Fm-3m Au(100) on Immm Rb2PtS2(011) by r2SCAN+rVV10 -> shortest distance across the interface 2.64 Å, interface dipole Δ 2.76 eV
film of Fe2P-type Pd2Si(11-21) on rhombohedral LiCoO2(0001) by r2SCAN+rVV10 -> shortest distance across the interface 2.74 Å, interface dipole Δ 2.79 eV
C2/c YNbO4(010) on Cm B4C(010) by r2SCAN+rVV10 -> shortest distance across the interface 1.42 Å, interface dipole Δ -0.320 eV
I-42d SiO2(001) on Pmc21 ScAlN2(010) [wurtzite (10-10)] by r2SCAN+rVV10 -> shortest distance across the interface 1.72 Å